{"formula": "BaCaZn3", "sg": "Cmcm", "xc": "r²SCAN", "colour CIELAB (L*)": 87, "colour CIELAB (a*)": -1, "colour CIELAB (b*)": 8, "colour CIELAB (C*)": 8}
{"formula": "Rh3In2Sb", "sg": "Cmcm", "xc": "r²SCAN", "colour CIELAB (L*)": 80, "colour CIELAB (a*)": -1, "colour CIELAB (b*)": 7, "colour CIELAB (C*)": 7}
{"formula": "Sc2PdAu", "sg": "Fm-3m", "xc": "r²SCAN", "colour CIELAB (L*)": 67, "colour CIELAB (a*)": 19, "colour CIELAB (b*)": 20, "colour CIELAB (C*)": 28}
{"formula": "hexagonal Hf₆VAs₂", "sg": "P6̄2m", "xc": "r²SCAN", "colour CIELAB (L*)": 78, "colour CIELAB (a*)": 0.00, "colour CIELAB (b*)": 2, "colour CIELAB (C*)": 2}